Calculated properties

We ran DFT-r2SCAN on BaCu2 (Cmcm) and found that its unit cell volume (Z = 4) is 369.6 Å³. We ran DFT-PBEsol on inverse perovskite Ba$_{3}$PbO and found that its cell volume V (5 atoms) is 158.4 Å³ and its volume per atom is 31.68 Å³. When the nickel aluminum arsenide Ni$_{6}$AlAs (P4/mmm, #123) is calculated with N12, the cell volume V is 87.26 Å³ and the number of formula units Z is 1. When the chromium nickel nitride CrNiN$_{2}$ (I$\bar{4}$2d, #122) is calculated with SevenNet-l3i5 (machine-learned potential), the cell volume V is 163.5 Å³ and the number of formula units Z is 4. We ran rev-vdW-DF2 on LiGaSeS (I212121) and found that its unit cell volume is 349.9 Å³ and its number of formula units Z is 4. When the molybdenum ruthenium nitride Mo$_{2}$RuN$_{3}$ (P$\bar{6}$m2, #187) is calculated with PET-OMat-S (machine-learned potential), the conventional cell volume (6 atoms) is 61.92 Å³ and the volume per atom is 10.32 Å³. When the zirconium lead oxide ZrPbO$_{4}$ (I$\bar{4}$m2, #119) is calculated with rSCAN, the unit cell volume (12 atoms) is 182.9 Å³. We ran DFT-r2SCAN on Hf$_{4}$SiBi$_{2}$ (I4/mcm, #140) and found that its volume of the unit cell is 626.1 Å³ and its number of atoms in the cell is 28.